{"formula": "ZrCoAs", "sg": "Pnma, #62", "xc": "DFT (r2SCAN)", "remark": "the magnetic order is undecided", "magnetic moment [μB per formula unit]": 0.00}
{"formula": "Zr2Ti3Cr", "sg": "R-3m", "xc": "DFT (r2SCAN)", "remark": "another spin order may be lower", "magnetic moment [μB per formula unit]": 1.31}
{"formula": "FeAu2Ni", "sg": "P4/mmm, #123", "xc": "DFT (r2SCAN)", "remark": "not the ground state", "magnetic moment [μB per formula unit]": 3.92}
{"formula": "Ba2SbCl", "sg": "Pnma", "xc": "DFT (r2SCAN)", "magnetic moment [μB per formula unit]": 0.00}